Simulation summary

Cd₂Hg₂STe₃ (R3m)
functional: PBEsol
conventional cell volume (hexagonal axes): 766.3 Å³
number of atoms in the cell: 24

Zr8V (I4/mmm)
functional: r²SCAN
remark: not the ground state; doubtful
conventional cell volume: 395.6 Å³
number of atoms in the cell: 18
volume per atom: 21.98 Å³

CeIr₄B₄ (P4₂/n)
functional: PBE
conventional cell volume (18 atoms): 235.3 Å³
volume per atom: 13.07 Å³

LiHgGaS₃ (Cc)
functional: HSE06
conventional cell volume (24 atoms): 525.6 Å³

PdAu₂Sn₄ (C2/m)
functional: PET-OMat-S (machine-learned potential)
conventional cell volume (Z = 2): 333.9 Å³

Co3Zn2Ge (P-3m1)
functional: r²SCAN
conventional cell volume (Z = 1): 68.40 Å³
volume per atom: 11.40 Å³

SnSb₂Te₄ (I4̄m2)
functional: r²SCAN
conventional cell volume: 471.3 Å³
number of formula units Z: 2

GeSiC₃ (R3̄m)
functional: optB88-vdW
conventional cell volume (hexagonal axes, 30 atoms): 318.8 Å³

α-LiAlO2 (R-3m)
functional: r²SCAN+D4
conventional cell volume (hexagonal axes): 95.04 Å³
number of formula units Z: 3

Zn₂HfSiO₆ (R3)
functional: SevenNet-0 (machine-learned potential)
conventional cell volume (hexagonal axes, 60 atoms): 630.5 Å³
volume per atom: 10.51 Å³

simple cubic Sb
functional: PBEsol
conventional cell volume (1 atom): 28.87 Å³

BaFe2PAs (I4mm)
functional: PBE
conventional cell volume (Z = 2): 189.8 Å³